NbWMoSi₆ (Imm2) by MACE-MPA-0 (machine-learned potential) => cell volume (Z = 2) 249.7 Å³
KRbNa₂ZrTe₄ (P2) by SevenNet-l3i5 (machine-learned potential) => unit cell volume 417.3 Å³, number of atoms in the cell 9
Y₃Cu₂Ga (P3̄m1) by r2SCAN+rVV10 => conventional cell volume 255.4 Å³, number of atoms in the cell 12
V4N3 (R-3m) by r²SCAN => cell volume (hexagonal axes) 199.7 Å³, number of formula units Z 3
TiNb₃C₂N₂ (P6̄m2) by PET-OMat-S (machine-learned potential) => volume of the unit cell (Z = 1) 86.74 Å³
CuGe₂Si₄As₃ (Imm2) by HSE => unit cell volume 419.8 Å³, number of formula units Z 2
Cs₂RbMg₃F₉ (R3̄m) by r2SCAN+rVV10 => cell volume (hexagonal axes, 45 atoms) 690.3 Å³
MoTeSe (P31c) by rev-vdW-DF2 => conventional cell volume (Z = 14) 1000 Å³, volume per atom 23.82 Å³
ZnSiSe (P3m1) by r²SCAN => unit cell volume 55.32 Å³, number of atoms in the cell 3
zinc metal (R3̄m) by r²SCAN => unit-cell volume (hexagonal axes, 3 atoms) 45.03 Å³, volume per atom 15.01 Å³
Cd₂Zn₅S₇ (R3m) by PET-MAD-S 1.6 (machine-learned potential) => cell volume (hexagonal axes) 888.0 Å³, number of formula units Z 3
In₂GeSiO₇ (Cm) by r²SCAN => volume of the unit cell 274.0 Å³, number of formula units Z 2
In₃As₂Sb (Cm) by DFT-LDA => volume of the conventional unit cell (Z = 4) 714.7 Å³, volume per atom 29.78 Å³
CaPbSn₂O₆ (Fm3̄m) by r²SCAN => unit cell volume (40 atoms) 532.8 Å³, volume per atom 13.32 Å³
Co3Fe (C2/m) by GGA-PBE => unit cell volume (Z = 2) 88.84 Å³
CaScSe2 (P4/mmm) by r²SCAN => volume of the unit cell (Z = 1) 91.51 Å³